Computed values

| compound | space group | system | experiment | theory | result |
|---|---|---|---|---|---|
| Ba<sub>2</sub>Mg<sub>12</sub>Ga<sub>7</sub> | P-3, trigonal | - | - | r²SCAN | Ba 5d contribution to N(E<sub>F</sub>) in states per eV per Ba atom 0.55; Ga 4s contribution to N(E<sub>F</sub>) in states per eV per Ga atom 0.035; Ga 4p contribution to N(E<sub>F</sub>) in states per eV per Ga atom 0.94 |
| Sr2ScUS6 | P21/c | - | - | r²SCAN | heat of formation -2.13 eV per atom |
| Al<sub>3</sub>O<sub>3</sub>N | R-3m, rhombohedral | Gd substituting for Al, direct coordinates 0 0 0.37, Wyckoff symbol 6c | - | r2SCAN with HSE06 band edges | emission FWHM at room temperature for electron capture in charge state +1 0.80 eV |
| Ba<sub>3</sub>Au<sub>4</sub> | Immm, orthorhombic | - | - | r²SCAN | worst-axis resistivity scaling figure of merit ρ<sub>0</sub> × λ 26.1 ×10⁻¹⁶ Ω m² |
| Dy<sub>3</sub>Au<sub>3</sub>Sb<sub>4</sub> | I-43d, cubic | - | - | r2SCAN, Reuss's bound at 300 K | bulk modulus (Reuss bound) at room temperature calculated with r²SCAN 84.2 GPa |
| Cd<sub>2</sub>GeCl<sub>6</sub> | P-31m, trigonal | - | - | r2SCAN+rVV10 | ΔE<sub>hull</sub> 36 meV atom⁻¹; atomisation energy per atom 2.86 eV per atom; D<sub>calc</sub> 3.77 g/cm^3 |
| Sr<sub>2</sub>CaPtSbTe<sub>2</sub> | P6<sub>3</sub>/mmc, hexagonal | - | - | r²SCAN | heat of formation -1.57 eV per atom |
| nickel monoboride (NiB) | P2<sub>1</sub>2<sub>1</sub>2<sub>1</sub>, orthorhombic | - | - | r²SCAN | unscreened plasma energy of the conduction electrons 3.34 eV; lowest principal unscreened plasma frequency 2.84 eV; lowest volume plasmon energy E<sub>p</sub> 23.11 eV; plasmonic figure of merit −ε′/ε″ at 633 nm 0.00; solar absorptance of an opaque sample 42 %; luminous transmittance of a 10 nm thick film 26 % |
| Al6PSb5 | Pmmm | at 4.5 GPa | - | r²SCAN | longest P–X distance (X = first-shell neighbor) 2.578 Å; volume strain ε<sub>V</sub> -6.444 % |
| MnPt<sub>3</sub>Al | C2/c, monoclinic | - | - | r²SCAN | average Bader charge of Mn 1.03 e; average Bader charge of Pt -1.05 e; average Bader charge of Al 2.13 e |
| kyanite (Al2SiO5) | P-1 | +3% uniaxial strain along [010], other dimensions held | unstrained Al2SiO5 (kyanite, P-1): band gap 9.4 eV (300 K, normal-incidence specular reflectance) | GW (G0W0@HSE06) | theoretical E<sub>g</sub> (direct) 8.948 eV |
| Ni<sub>4</sub>AuS<sub>8</sub> | F-43m, cubic | - | - | r²SCAN | theoretical fundamental gap including spin–orbit effects 0.00 eV |